{"compound": "Nb0.5V1.5CAs", "space_group": "P63/mmc", "system": "random alloy", "method": "r2SCAN", "E_form [eV per atom]": -0.62}
{"compound": "NbTiCa2O6(001) surface", "space_group": "P21/m", "system": "terminated by 2 O over Ca", "method": "r2SCAN", "surface energy averaged over both terminations [J/m²]": 1.36, "average of the principal surface stresses (mean of both faces, tension positive) [N/m]": 0.7}
{"compound": "ZnNaKCl4", "space_group": "P21/m", "method": "r2SCAN+rVV10", "b-axis hole mass mh,b [mₑ]": 0.65, "effective hole mass along a direction tilted 11° from the normal to the b–c plane [mₑ]": 15, "hole effective mass at 11° from the c axis [mₑ]": 26}
{"compound": "TiLaO2N", "space_group": "I212121", "method": "r2SCAN", "E_form [eV per atom]": -2.99}
{"compound": "GaP (110) covered by Ho", "method": "r2SCAN", "interfacial energy γ [J/m²]": -3.41}
{"compound": "BaIrF6", "space_group": "R-3m", "system": "+0.75% biaxial strain in the (11-20) plane", "method": "r2SCAN", "remark": "doubtful: the cells may be in different spin or electronic states, so their differences needn't come from the stated change; without LO-TO splitting", "highest Γ-point phonon frequency [cm^-1]": 623}
{"compound": "BaAu2O2", "space_group": "I41/amd", "method": "r2SCAN", "density-of-states mass of conduction electrons [mₑ]": 0.38, "Nc at 300 K [cm^-3]": 5.8e+18, "energy separation to the next conduction band [eV]": 0.24, "hole mass [mₑ]": 1.4, "valence band DOS mass [mₑ]": 2.1, "effective density of states in the valence band at 300 K [cm^-3]": 7.5e+19}
{"compound": "Fe2CoAl", "space_group": "P4mm", "method": "r2SCAN + spin-orbit coupling", "orbital moment per Co atom (M ∥ c) [μ_B]": 0.050, "μ_orb of Co (spins ∥ a) [μ_B]": 0.059}
{"compound": "Co9ZnGa2", "space_group": "P4/mmm", "method": "LDA (VWN)", "average DOS within approximately ±0.4 eV of the Fermi level [states/eV per atom]": 1.505, "spin polarization around the Fermi energy [%]": -68.67, "maximum site-projected spin moment [μ_B]": 1.533}
{"compound": "Al2MgSc3", "space_group": "P4/mmm", "method": "r2SCAN", "CIELAB lightness": 83, "colour parameter a*": -4, "CIE 1976 b* coordinate": 5, "colour coordinate C* (CIELAB)": 6}
{"compound": "kagome FeGe", "system": "double counting: fixed, bands: pbesol, kelvin: 300", "method": "PBEsol+DMFT at 300 K with a fixed double counting", "magnetic-ion share of the DMFT DOS at the gap edge where that share is smaller (0 if gapless or if a wide band sets the gap) [%]": 0.00}
{"compound": "PtNi2Hf2", "space_group": "P4/mbm", "method": "r2SCAN", "electric field gradient (EFG) Vzz at hafnium nuclei [×10²¹ V/m²]": 6.39, "abs(CQ) for Hf [MHz]": 520, "highest ν_NQR(Hf) [MHz]": 103, "electric field gradient (EFG) Vzz at nickel nuclei [×10²¹ V/m²]": 9.13, "asymmetry parameter of the electric field gradient at Ni": 0.13}
{"compound": "Ag7Pd2Ba3", "space_group": "R-3m", "method": "r2SCAN", "electric field gradient (EFG) Vzz at palladium nuclei [×10²¹ V/m²]": -5.27, "asymmetry parameter of the electric field gradient at Pd": 0.00, "abs(CQ) for Pd [MHz]": 84.2, "highest ν_NQR(Pd) [MHz]": 25.3}
{"compound": "VCaP4O12", "space_group": "C2/c", "method": "r2SCAN+U", "V 3d electron count per atom (filled states)": 3.4, "DOS-weighted average of E − E_VBM over occupied V 3d states [eV]": -0.87, "P 3p electron count per atom (filled states)": 0.9, "DOS-weighted average of E − E_VBM over occupied P 3p states [eV]": -8.07, "O 2p electron count per atom (filled states)": 4.7, "DOS-weighted average of E − E_VBM over occupied O 2p states [eV]": -5.98}
{"compound": "CuSbAs2", "space_group": "I-42d", "method": "r2SCAN+rVV10", "Cu–As nearest-neighbor distance [angstrom]": 2.36, "Sb–As nearest-neighbor distance [angstrom]": 2.65}
{"compound": "TiZrAs", "space_group": "I4/mmm", "method": "r2SCAN", "free-carrier plasma frequency [eV]": 3.6, "rms Fermi velocity √⟨v_F²⟩ [×10⁶ m/s]": 0.45, "DOS at EF summed over both spin channels [per eV per atom]": 0.43, "λep": 0.21, "electron-phonon coupling parameter for transport": 0.23, "phonon energy at 50% of the integrated transport EPC strength λtr [meV]": 25}
{"compound": "Ti3PdS6", "space_group": "R-3", "method": "r2SCAN", "Ti–S nearest-neighbor distance [angstrom]": 2.40, "Pd–S nearest-neighbor distance [angstrom]": 2.51}
{"compound": "C22H26Br2CuN2O4", "space_group": "P-1", "method": "r2SCAN+rVV10", "density-of-states mass of conduction electrons [mₑ]": 8.6, "Nc at 300 K [cm^-3]": 6.4e+20, "energy offset of the next same-spin conduction band [eV]": 0.88, "exchange splitting between the conduction band minima of the two spin channels [eV]": 0.89, "hole mass [mₑ]": 12, "valence band DOS mass [mₑ]": 7.2}
{"compound": "Mn2VGeN", "space_group": "I4/mcm", "method": "PBEsol", "average DOS within approximately ±0.4 eV of the Fermi level [states/eV per atom]": 0.868, "spin polarization around the Fermi energy [%]": -32.50, "maximum site-projected spin moment [μ_B]": 1.264}
{"compound": "RbMgAuSe2", "space_group": "Cmme", "method": "r2SCAN+rVV10", "⟨q_Bader⟩(Rb) [e]": 0.83, "⟨q_Bader⟩(Mg) [e]": 1.65, "⟨q_Bader⟩(Au) [e]": -0.16, "⟨q_Bader⟩(Se) [e]": -1.16}
{"compound": "BiY3O7", "space_group": "P-1", "system": "bismuth self-interstitial, assuming phase equilibrium with the bulk decomposition products", "method": "r2SCAN with HSE06 band edges", "remark": "further charges may be stable", "E_form at the VBM (q = +3) [eV]": 0.53, "E_form at the VBM (q = +2) [eV]": 1.89, "E_form at the VBM (q = +1) [eV]": 3.23}
{"compound": "EuPd3Al2", "space_group": "P6/mmm", "method": "r2SCAN", "Eu 5d electron count per atom (filled states)": 1.5, "normalized first moment of the occupied Eu 5d projected density of states about EF [eV]": -3.26, "Eu 4f electron count per atom (filled states)": 6.8, "normalized first moment of the occupied Eu 4f projected density of states about EF [eV]": -0.33, "Pd 4d electron count per atom (filled states)": 9.3, "normalized first moment of the occupied Pd 4d projected density of states about EF [eV]": -3.67}
{"compound": "Li3Eu2NbN4", "space_group": "C2/c", "method": "r2SCAN", "density-of-states mass of conduction electrons [mₑ]": 0.93, "Nc at 300 K [cm^-3]": 2.2e+19, "energy offset of the next same-spin conduction band [eV]": 0.00, "exchange splitting between the conduction band minima of the two spin channels [eV]": 0.32, "hole mass [mₑ]": 26, "valence band DOS mass [mₑ]": 18}
{"compound": "BiSn2Au4Sb", "space_group": "I4/mmm", "method": "r2SCAN", "R(450 nm) [%]": 85, "R(550 nm) [%]": 83, "R(633 nm) [%]": 78, "R(650 nm) [%]": 78}
{"compound": "ZnMnIn2F6", "space_group": "Fm-3m", "system": "-3% uniaxial deformation along [110], cell otherwise fixed", "method": "N12", "maximum site-projected spin moment [μ_B]": 4.507}
{"compound": "AgInSeS", "space_group": "Cc", "system": "holes", "method": "HSE06 + spin-orbit coupling", "maximum PF/τ at 300 K with a Seebeck coefficient of at least 100 μV/K in magnitude [×10¹⁰ W/(m K² s)]": 8.0}
{"compound": "Bi5Sr8Te", "space_group": "I-4", "method": "r2SCAN+rVV10", "bulk modulus [GPa]": 33}
{"compound": "Pd4AlSi", "space_group": "Pnma", "method": "r2SCAN", "atomic volume [Å³ per atom]": 14.6}
{"compound": "NiPdFe3Co", "space_group": "Pm", "method": "HSE06", "remark": "doubtful: it includes the strain energy of another functional's geometry", "E_form [eV per atom]": -0.13}
{"compound": "chalcopyrite InAgTe2", "system": "magnesium at the indium position, at the chemical potential limit most favorable to the defect", "method": "r2SCAN+rVV10 with HSE06 band edges", "E_form at the VBM (q = 0) [eV]": 0.72, "E_form at the VBM (q = -1) [eV]": 0.75}
{"compound": "VAlO4", "space_group": "P-1", "method": "r2SCAN+U", "r2SCAN+U phonon thermal conductivity in the a direction at 300 K from Boltzmann transport theory [W/(m K)]": 8.54, "lattice thermal conductivity along the b axis at 300 K (BTE, r2SCAN+U) [W/(m K)]": 8.11, "κph ∥ c (300 K, BTE, r2SCAN with Hubbard U) [W/(m K)]": 6.99, "r2SCAN+U Boltzmann-transport lattice thermal conductivity κl along the highest-κ direction at 300 K [W/(m K)]": 9.11, "thermal-conductivity-weighted median phonon mean free path Λ50 at 300 K (Boltzmann transport, r2SCAN with Hubbard U) [nm]": 70.0, "average lattice thermal conductivity of the isotopically pure crystal at 300 K (BTE, r2SCAN+U) [W/(m K)]": 7.97}
{"compound": "ordered Sr0.25Ca0.75O", "space_group": "Pm-3m", "system": "oxygen self-interstitial", "method": "r2SCAN with HSE06 band edges", "remark": "further charges may be stable", "ZPL for capture of a valence-band hole (initial charge state -2) [eV]": 2.84, "dFC (hole capture, initial charge state -2) [eV]": 1.25, "average vibrational quantum for hole capture by a center of charge -2 [meV]": 47, "Huang–Rhys factor (lower bound) for hole capture in the -2 charge state": 26.8, "classical barrier for nonradiative hole capture in charge state -2 [eV]": 0.51, "luminescence peak if a centre of charge -2 captures a hole radiatively [eV]": 1.59}